Simulation summary

r²SCAN gives YIrCu [Imma] a NN Cu–Cu separation of 2.47 angstrom, a shortest Ir–Cu bond length of 2.63 angstrom and a shortest Y–Ir bond length of 2.98 angstrom. r2SCAN+rVV10 predicts that monoclinic C<sub>10</sub>H<sub>12</sub>ClNO<sub>3</sub> [#4] has a shortest H–O bond length of 0.98 angstrom, a shortest C–H bond length of 1.08 angstrom, a shortest C–N bond length of 1.32 angstrom, a NN C–C separation of 1.38 angstrom, a shortest C–O bond length of 1.41 angstrom and a shortest C–Cl bond length of 1.74 angstrom. r²SCAN gives tetragonal Ca<sub>5</sub>Ag<sub>3</sub> [#140] a NN Ag–Ag separation of 2.81 angstrom and a shortest Ca–Ag bond length of 3.14 angstrom. r²SCAN gives monoclinic Y<sub>2</sub>Ag<sub>7</sub>Al<sub>3</sub> [#10] a shortest Ag–Al bond length of 2.65 angstrom, a NN Al–Al separation of 2.71 angstrom and a shortest Y–Ag bond length of 3.10 angstrom. r²SCAN gives RbTe2O6 [Fd-3m] a shortest Te–O bond length of 1.97 angstrom and a shortest Rb–O bond length of 3.19 angstrom. r²SCAN gives tetragonal Hf<sub>6</sub>RuZn [#139] a shortest Hf–Ru bond length of 2.83 angstrom, a shortest Hf–Zn bond length of 2.83 angstrom and a NN Hf–Hf separation of 3.11 angstrom. r2SCAN+U gives BiCuCr2O8 [I-4m2] a shortest Cr–O bond length of 1.64 angstrom, a shortest Cu–O bond length of 2.29 angstrom and a shortest Bi–O bond length of 2.31 angstrom. r²SCAN gives hexagonal Zr<sub>3</sub>Ti<sub>3</sub>Ge<sub>2</sub>Si [#189] a shortest Ti–Si bond length of 2.54 angstrom, a shortest Ti–Ge bond length of 2.73 angstrom and a shortest Zr–Si bond length of 2.85 angstrom. r2SCAN+rVV10 predicts that orthorhombic Cs<sub>3</sub>AuI<sub>2</sub> [#71] has a shortest Cs–Au bond length of 3.62 angstrom and a shortest Cs–I bond length of 3.77 angstrom. r²SCAN predicts that monoclinic Ir<sub>3</sub>Te<sub>2</sub>Se<sub>4</sub> [#12] has a shortest Ir–Se bond length of 2.51 angstrom and a shortest Ir–Te bond length of 2.58 angstrom. r2SCAN+rVV10 predicts that orthorhombic Sr<sub>5</sub>Cd<sub>2</sub>Sb<sub>5</sub>F [#63] has a shortest Sr–F bond length of 2.51 angstrom, a NN Sb–Sb separation of 2.82 angstrom, a shortest Cd–Sb bond length of 2.87 angstrom and a shortest Sr–Sb bond length of 3.30 angstrom. r²SCAN predicts that orthorhombic Ba<sub>3</sub>Ca<sub>13</sub> [#38] has a NN Ca–Ca separation of 3.87 angstrom and a shortest Ba–Ca bond length of 3.99 angstrom. r2SCAN+rVV10 gives triclinic La<sub>6</sub>MnBr<sub>10</sub> [#2] a shortest La–Mn bond length of 2.71 angstrom and a shortest La–Br bond length of 3.02 angstrom. r²SCAN predicts that hexagonal AgCuGa<sub>2</sub>O<sub>4</sub> [#187] has a shortest Cu–O bond length of 1.85 angstrom, a shortest Ga–O bond length of 1.99 angstrom and a shortest Ag–O bond length of 2.10 angstrom. r²SCAN predicts that trigonal SrInIrO<sub>6</sub> [#163] has a shortest Ir–O bond length of 1.90 angstrom, a shortest In–O bond length of 2.16 angstrom and a shortest Sr–O bond length of 2.53 angstrom. r2SCAN+U predicts that orthorhombic SrMg<sub>14</sub>CoO<sub>16</sub> [#47] has a shortest Co–O bond length of 1.96 angstrom, a shortest Mg–O bond length of 1.96 angstrom and a shortest Sr–O bond length of 2.17 angstrom. r²SCAN predicts that tetragonal Nb<sub>9</sub>Pt<sub>4</sub>Ge [#140] has a NN Ge–Ge separation of 2.61 angstrom, a NN Nb–Nb separation of 2.61 angstrom and a NN Pt–Pt separation of 2.61 angstrom. r²SCAN predicts that AuTe2Zr6 [P-62m, no. 189] has a shortest Zr–Au bond length of 2.74 angstrom and a shortest Zr–Te bond length of 2.95 angstrom. r²SCAN gives orthorhombic CaRh<sub>5</sub>Sb<sub>2</sub> [#71] a shortest Rh–Sb bond length of 2.53 angstrom and a shortest Ca–Sb bond length of 3.26 angstrom. r²SCAN predicts that Co2CuAl3 [P4/mmm] has a shortest Co–Al bond length of 2.44 angstrom and a shortest Cu–Al bond length of 2.56 angstrom. r2SCAN+rVV10 predicts that monoclinic C<sub>10</sub>H<sub>16</sub>CoN<sub>2</sub>O<sub>4</sub>S<sub>4</sub> [#14] has a shortest Co–O bond length of 2.05 angstrom. r²SCAN gives trigonal Rb<sub>3</sub>LiCd<sub>2</sub>H<sub>8</sub> [#164] a shortest Cd–H bond length of 1.77 angstrom, a shortest Li–H bond length of 2.19 angstrom and a shortest Rb–H bond length of 2.76 angstrom. r²SCAN predicts that tetragonal CeMgPdGe<sub>2</sub> [#119] has a NN Ge–Ge separation of 2.47 angstrom, a shortest Mg–Ge bond length of 2.62 angstrom, a shortest Pd–Ge bond length of 2.62 angstrom and a shortest Ce–Ge bond length of 3.22 angstrom. r²SCAN predicts that tetragonal ZrRu<sub>5</sub>Al<sub>4</sub> [#123] has a shortest Ru–Al bond length of 2.60 angstrom and a shortest Zr–Ru bond length of 2.73 angstrom.